Ti11Sb5 (I422) by r²SCAN → bare Drude plasma energy 2.15 eV, minimum unscreened plasma energy over polarizations 1.55 eV, lowest-energy plasmon 17.54 eV, −Re(ε)/Im(ε) at a wavelength of 633 nm 0.10, solar absorptance αs (opaque) 46 %, T_vis of a 10 nm film 30 %
GaTl2CsF6 (R-3m) by r²SCAN → dNN(Ga–F) 1.90 Å, dNN(Tl–F) 2.70 Å, dNN(Cs–F) 2.97 Å
BiSnInLa (Pmmm) by r2SCAN+rVV10 → V/N 28.3 Å³ per atom
La6O6SeS2 (P-31m) by r²SCAN → ρ 5.901 g/cc, mean nearest-neighbour distance 2.544 Å, cell length a 7.043 Å, unit cell dimension c 7.026 Å, mean La-site bond distance (CN = 4) 2.427 Å
AlB2-type LuB2 by r²SCAN (remark: metallic, and in good metals electrons carry most of the heat) → longitudinal wave velocity 6.62 km s⁻¹, vt 4.35 km s⁻¹, average sound speed v_avg 4.76 km s⁻¹, Debye characteristic temperature 635 K, minimum lattice thermal conductivity 1.7 W/(m·K)
amorphous Zr0.37La0.36Hf0.27O1.11N0.47 by r2SCAN+rVV10 (remark: a learned potential made the glass) → electronic contribution to the dielectric constant 5.32, zero-frequency dielectric constant 26.3
SrZr4(AsO4)6 (R-3) by r²SCAN → n-type DOS effective mass 7.9 mₑ, 300 K effective density of conduction-band states NC 5.6e+20 cm⁻³, energy separation to the next conduction band 0.00 eV, valence-band hole effective mass 29 mₑ, hole density-of-states effective mass 23 mₑ, valence band effective density of states Nv at 300 K 2.8e+21 cm⁻³
SnGe3P4 (C2/m) by r2SCAN+D3(BJ) → V/N 22.8 Å³ per atom